DFT results

At the r2SCAN meta-GGA level, CaAlGa3O7 (space group P1) ([010] axis strained by +2%, remaining dimensions unchanged) shows a lowest optical phonon at the zone centre (negative if imaginary) of 88.64 cm⁻¹.

At the DFT (PBEsol) level, Pb2CuZnO4 (space group P4/mmm) shows a lowest optical phonon at the zone centre (negative if imaginary) of -85.99 cm⁻¹.

According to DFT (PBEsol), Cs2Ag2HfSe3S (space group P1) has a lowest optical phonon at the zone centre (negative if imaginary) of 30.64 cm⁻¹, a mean electronic relative permittivity of 5.243 and a long-wavelength refractive index (mean over directions) of 2.290.

According to r2SCAN meta-GGA, Ba3La3AlGa2Si3 (space group C2) has a lowest optical phonon at the zone centre (negative if imaginary) of 58.64 cm⁻¹.

According to MACE-MPA-0 (machine-learned potential), HfTaNiSi3 (space group Amm2) has a lowest optical phonon at the zone centre (negative if imaginary) of 92.67 cm⁻¹.

According to DFT (PBEsol), BeCuGaTe3 (space group Cm) has a lowest optical phonon at the zone centre (negative if imaginary) of 55.04 cm⁻¹.

At the rVV10 level, VZrS3Te (space group P3m1) (constrained to the HfZrS3Te lattice) shows a lowest optical phonon at the zone centre (negative if imaginary) of 19.56 cm⁻¹.

At the r2SCAN meta-GGA level, In4NP3 (space group R3m) shows a lowest optical phonon at the zone centre (negative if imaginary) of 42.57 cm⁻¹.

At the r2SCAN meta-GGA level, AgCNS (space group R3m) ([1-100] axis strained by +1.5%, remaining dimensions unchanged) shows a lowest optical phonon at the zone centre (negative if imaginary) of 52.85 cm⁻¹, a mean electronic relative permittivity of 3.319 and a long-wavelength refractive index (mean over directions) of 1.822.

According to DFT (PBEsol), Ge2STe (space group I-42d) has a lowest optical phonon at the zone centre (negative if imaginary) of -78.04 cm⁻¹.

In the lab, unstrained CaO (cubic, Fm-3m) shows a refractive index of 1.837 (293 K). In the lab, unstrained CaO (rock-salt, Fm-3m) shows an electronic permittivity of 3.3. At the r2SCAN meta-GGA level, CaO (+1.6% biaxial strain parallel to (111)) shows a lowest optical phonon at the zone centre (negative if imaginary) of 265.7 cm⁻¹, a mean electronic relative permittivity of 3.515, a long-wavelength refractive index (mean over directions) of 1.875 and a birefringence (extraordinary less ordinary index) of -0.011.

At the PET-OMat-S (machine-learned potential) level, YCo4Ga (space group F-43m) (under uniaxial strain of -1% in the [001] direction) shows a lowest optical phonon at the zone centre (negative if imaginary) of 106.5 cm⁻¹.

At the DFT (PBEsol) level, Y2TeSeH2 (space group P-6m2) shows a lowest optical phonon at the zone centre (negative if imaginary) of 120.2 cm⁻¹.

According to r2SCAN+D4, ordered Cs0.5K0.5H (space group R3m) has a lowest optical phonon at the zone centre (negative if imaginary) of 58.91 cm⁻¹, a mean electronic relative permittivity of 2.845, a long-wavelength refractive index (mean over directions) of 1.687 and a birefringence (extraordinary less ordinary index) of 0.024.

According to r2SCAN+D3(BJ), TiSe3 (space group P21/m) (+1.2% shear deformation between [010] and [100]) has a lowest optical phonon at the zone centre (negative if imaginary) of 44.89 cm⁻¹.

At the HSEsol level, Zr5Co (space group P4/mmm) (+4.5% shear deformation between [100] and [001]) shows a lowest optical phonon at the zone centre (negative if imaginary) of 63.22 cm⁻¹.